First-principles data

Within PBEsol, harmonic, trigonal WPdP8 (space group P-31c, trigonal) is found to have an upper bound over lower bound of the lowest phononic bandgap from DFT-PBEsol (taken as 1 without a gap) of 1, a PBEsol zero-point energy of 53.0 meV/atom and a phonon entropy at 298 K calculated with the PBEsol functional of 213 J/(mol K).
Within PBEsol, harmonic, hexagonal Ti3B4Sb (space group P-6m2, hexagonal) (element: Sb) is found to have an upper bound over lower bound of the lowest phononic bandgap from DFT-PBEsol (taken as 1 without a gap) of 1.36, a PBEsol zero-point energy of 81.6 meV/atom, a phonon entropy at 298 K calculated with the PBEsol functional of 120.0 J/(mol K), a phonon band centre of the Sb sublattice (DFT-PBEsol) of 140 cm^-1, a Sb-sublattice mean force constant with the PBEsol functional of 156 N/m and a single-axis r.m.s. vibration amplitude of antimony at 0 K calculated with the PBEsol functional of 0.0329 Å.
Ti2SiC (space group P63/mmc) (element: Si) was studied in PBEsol, harmonic, where its upper bound over lower bound of the lowest phononic bandgap from DFT-PBEsol (taken as 1 without a gap) equals 1.41, its PBEsol zero-point energy equals 67.5 meV/atom, its phonon entropy at 298 K calculated with the PBEsol functional equals 70.4 J/(mol K), its phonon band centre of the Si sublattice (DFT-PBEsol) equals 238 cm^-1, its Si-sublattice mean force constant with the PBEsol functional equals 112 N/m and its single-axis r.m.s. vibration amplitude of silicon at 0 K calculated with the PBEsol functional equals 0.0551 Å.
Within PBEsol, harmonic, orthorhombic RbAc2CuSeS3 (space group Cmcm, orthorhombic) (element: Cu) is found to have an upper bound over lower bound of the lowest phononic bandgap from DFT-PBEsol (taken as 1 without a gap) of 1.03, a PBEsol zero-point energy of 25.1 meV/atom, a phonon entropy at 298 K calculated with the PBEsol functional of 329.6 J/(mol K), a phonon band centre of the Cu sublattice (DFT-PBEsol) of 93 cm^-1, a Cu-sublattice mean force constant with the PBEsol functional of 43 N/m and a single-axis r.m.s. vibration amplitude of copper at 0 K calculated with the PBEsol functional of 0.0626 Å.